Computed values

Calculations on Rb2PdSe4S2 (P42/m) with r2SCAN+rVV10 yield a net magnetic moment μ of 0.00 μB per atom.
With DFT (PBE), we obtain for Cu$_{4}$KAs$_{2}$ (R$\bar{3}$m) a ρ of 5.69 g/cm³, a ΔE vs. competing phases of -17 meV/atom, a cohesion energy of 3.16 eV per atom and a Fermi-level density of states of 0.30 per eV per atom.